{"compound": "As₂TeS₂", "space_group": "#15", "method": "optB86b-vdW", "calculated minimum direct band gap [eV]": 0.31}
{"compound": "SrMgCr(PO4)2", "space_group": "P-1", "method": "HSE06", "calculated minimum direct band gap [eV]": 4.32}
{"compound": "Y₂Si₂O₇", "space_group": "#11", "method": "HSE06", "calculated minimum direct band gap [eV]": 7.21}
{"compound": "Re₂P₅", "space_group": "#2", "method": "HSE06", "calculated minimum direct band gap [eV]": 1.16, "calculated SOC-corrected band gap [eV]": 1.10, "calculated direct gap Eg,dir with spin-orbit coupling included [eV]": 1.10}